Computed values

CsRb2Hg2Br7 (I4/mmm) | HSE06 | calculated smallest direct gap 1.88 eV | bandgap calculated with spin–orbit coupling (SOC) 0.73 eV | calculated SOC-corrected minimum direct gap 1.70 eV
CsLiPu2F8 (P2/m) | r2SCAN | calculated smallest direct gap 0.96 eV | bandgap calculated with spin–orbit coupling (SOC) 0.76 eV
Rb2AcF6 (Immm) | HSE06 | calculated smallest direct gap 0.37 eV
SrCaAsI (R3m) | HSE06 | calculated smallest direct gap 2.42 eV | bandgap calculated with spin–orbit coupling (SOC) 2.05 eV | calculated SOC-corrected minimum direct gap 2.39 eV